Calculated properties

Q: What does DFT (r2SCAN) give for Ba2OTe (space group P4/nmm)?
A: The unit cell volume is 258.8 Å³ and the number of formula units Z is 2.

Q: What does SevenNet-0 (machine-learned potential) give for Mg2CdSn2S5 (space group R3m, #160)?
A: The cell volume (hexagonal axes, Z = 3) is 632.7 Å³ and the volume per atom is 21.09 Å³.

Q: What does DFT (PBEsol) give for Na3SbO4 (trisodium antimonate) (space group P2/c, #13)?
A: The conventional cell volume (Z = 2) is 197.0 Å³ and the volume per atom is 12.32 Å³.

Task: estimate the DFT (r2SCAN) result for NpGa2 (space group Fd-3m, #227).
Answer: cell volume V 478.9 Å³ and number of atoms in the cell 24

Task: estimate the DFT (r2SCAN) result for Ni5ZnP (space group P4/mmm).
Answer: conventional cell volume 78.68 Å³ and number of atoms in the cell 7

Task: estimate the DFT (r2SCAN) result for Cu18Au6TlTe (space group Amm2, #38).
Answer: unit cell volume (52 atoms) 757.1 Å³

Q: What does hybrid DFT (HSE06) give for Ga2GeTe (space group I-42d, #122)?
A: The cell volume V (16 atoms) is 428.2 Å³.

Task: estimate the DFT (PBEsol) result for CoFe (space group R-3m, #166).
Answer: volume of the unit cell (hexagonal axes) 65.26 Å³ and number of formula units Z 3

Task: estimate the hybrid DFT (HSE06) result for In2SbP (space group I-42d).
Answer: volume of the unit cell (16 atoms) 479.4 Å³

Task: estimate the PBE+U result for K2MgVF7 (space group Imma, #74).
Answer: cell volume 659.6 Å³ and number of atoms in the cell 44

Q: What does r2SCAN+rVV10 give for LiAu4 (space group Immm)?
A: The volume of the unit cell is 165.3 Å³ and the number of atoms in the cell is 10.

Task: estimate the DFT (r2SCAN) result for Ta3NbW2 (space group P4/mmm, #123).
Answer: cell volume V 103.3 Å³, number of formula units Z 1 and volume per atom 17.22 Å³

Q: What does DFT (r2SCAN) give for Pd2AgH2 (space group I4/mmm)?
A: The volume of the unit cell (Z = 2) is 107.8 Å³ and the volume per atom is 10.78 Å³.

Task: estimate the DFT (PBEsol) result for CsAu (caesium auride) (space group Pm-3m, #221).
Answer: cell volume V 73.00 Å³ and number of formula units Z 1

Q: What does PET-OMAD-S (machine-learned potential) give for cubic perovskite BaNbO3?
A: The unit-cell volume (5 atoms) is 67.90 Å³ and the volume per atom is 13.58 Å³.

Q: What does DFT (r2SCAN) give for HoAl3 (space group R-3m, #166)?
A: The unit-cell volume (hexagonal axes) is 1132 Å³ and the number of formula units Z is 15.

Q: What does DFT (r2SCAN) give for ordered In0.25Ga0.625Al0.125N (space group P3m1, #156)?
A: The unit cell volume (16 atoms) is 196.1 Å³.

Task: estimate the PBE+D3(BJ) result for TiSn3S7Se (space group P3m1, #156).
Answer: unit-cell volume (12 atoms) 264.3 Å³ and volume per atom 22.03 Å³

Task: estimate the DFT (r2SCAN) result for Ca3Ti2O7 (space group Imm2).
Answer: conventional cell volume 290.1 Å³ and number of atoms in the cell 24

Task: estimate the DFT (r2SCAN) result for Mg8RhAg2 (space group Immm, #71).
Answer: unit-cell volume (22 atoms) 422.2 Å³

Task: estimate the rev-vdW-DF2 result for MoPt2-type VPt2.
Answer: unit cell volume 87.07 Å³, number of atoms in the cell 6 and volume per atom 14.51 Å³

Task: estimate the DFT (LDA) result for SnSbBr (space group P3m1, #156).
Answer: volume of the conventional unit cell (Z = 1) 90.31 Å³ and volume per atom 30.10 Å³

Q: What does DFT (r2SCAN) give for ThCr2Si2-type BaRh2As2 (space group I4/mmm, #139)?
A: The cell volume V (Z = 2) is 214.1 Å³.

Task: estimate the DFT (PBE) result for rock-salt LaSb (space group Fm-3m).
Answer: cell volume V (Z = 4) 280.8 Å³ and volume per atom 35.10 Å³